First-principles data

[PBE] Ti2V2Pt4Al7 in I4/mmm: volume of the unit cell = 961.2 Å³, number of atoms in the cell = 60, volume per atom = 16.02 Å³
[HISS] Li2AgIn in F-43m: cell volume V = 284.8 Å³, number of atoms in the cell = 16
[HSE06] VAg2 in #71 (remark: not the ground state; doubtful): unit cell volume (6 atoms) = 94.50 Å³
[LDA] IrBiTe in #198: unit-cell volume = 269.5 Å³, number of formula units Z = 4
[PBE] Li5C3S2 in #164: unit cell volume (20 atoms) = 319.8 Å³
[SevenNet-0 (machine-learned potential)] Tl2Ni3Se4 in Fmmm (remark: doubtful: it relaxed to a cell whose proportions differ from the given one's by over 8%): volume of the conventional unit cell = 788.7 Å³, number of formula units Z = 4
[Stillinger-Weber (force field)] Cd5S2Se2Te in I-4m2: conventional cell volume = 552.8 Å³, number of formula units Z = 2
[PBE] Sr2ZrTiO6 in #87: unit cell volume (20 atoms) = 264.1 Å³, volume per atom = 13.20 Å³